DFT results

r2SCAN run on LiBaGe2 (Pnma) finished: calculated band gap = 0.00 eV
r2SCAN run on KNaTeF6 (P312) finished: volume per atom = 18.1 Å³ per atom
r2SCAN run on Bi2MoO6 (Pbca) finished: hull distance = 57 meV per atom, E_coh per atom = 4.71 eV per atom, theoretical density = 8.47 g/cc, DFT+SOC formation energy = -1.581 eV per atom [lab value: Bi2MoO6 (γ, koechlinite, Pca21): density = 8.25 g/cm³ (X-ray density)]
r2SCAN run on Pd2BiSb (Pbcm) finished: Bader partial charge averaged over Pd sites = -0.42 e, Bader partial charge averaged over Bi sites = 0.42 e, Bader partial charge averaged over Sb sites = 0.42 e
r2SCAN+U run on Mn5Ti3O16 (Cm) finished: K/μ = 1.76, longitudinal sound velocity vL = 7.62 km/s, shear wave velocity = 4.33 km/s, average elastic wave velocity vm = 4.81 km/s, Debye temperature TD = 653 K, κL,min = 1.9 W/(m K)
r2SCAN run on La4Ti5O2S12 (Amm2) finished: nearest-neighbour bond length d(Ti–O) = 1.94 Å, nearest-neighbour bond length d(Ti–S) = 2.25 Å, nearest-neighbour bond length d(La–O) = 2.49 Å
r2SCAN+rVV10, against HSE06's band edges run on ordered W0.25Mo0.75Se2 (P-6m2), P substituting for Se finished: acceptor ionization energy ΔEA from the valence band edge = 0.04 eV, ionization energy of the deepest defect level, measured from the nearer band edge = 0.04 eV
r2SCAN+U+rVV10 run on Rb2NiHCl6 (C2/m) finished: me* = 9.70 m_0